RPA@r²SCAN run on TiZnN2 (I41/amd) finished: formation energy = -0.8 eV per atom
DFT (LDA) run on PbCdTeO6 (P312) finished: formation energy = -1.3 eV per atom
DFT-PBEsol run on ordered CuSn0.5Si0.5F6 (P-1) finished: formation energy = -2.3 eV per atom
r²SCAN+rVV10 run on PbK16Si7Se8S16 (Cm) finished: formation energy = -1.2 eV per atom
DFT-r2SCAN run on Ti3Hf4Li6Na6S18 (P-1) finished: formation energy = -1.6 eV per atom
DFT-r2SCAN run on GdCN2Cl (P21/m) finished: formation energy = -1.4 eV per atom
DFT-r2SCAN run on La2B8O15 (P2/c) finished: formation energy = -2.9 eV per atom
DFT (LDA) run on GaIr2U2 (P4/mbm) (remark: doubtful) finished: formation energy = -0.4 eV per atom
DFT-r2SCAN run on V2MnRu3 (P4/mmm) finished: formation energy = -0.3 eV per atom
AM05 run on RuWTa2 (Fm-3m) finished: formation energy = -0.3 eV per atom
DFT-r2SCAN run on SnGaY4N (Cmcm) finished: formation energy = -1.1 eV per atom
RPA@r²SCAN run on Li3HF2 (P-3m1) finished: formation energy = -2.3 eV per atom
DFT-r2SCAN run on SmMnSi (P4/nmm) finished: formation energy = -0.7 eV per atom
r²SCAN+U run on AgMnInCl6 (P42nm) finished: formation energy = -1.3 eV per atom
DFT-r2SCAN run on LaY2In6 (P6/mmm) finished: formation energy = -0.6 eV per atom
PET-OMat-S (machine-learned potential) run on GaIrZrMg (F-43m) finished: formation energy = -0.6 eV per atom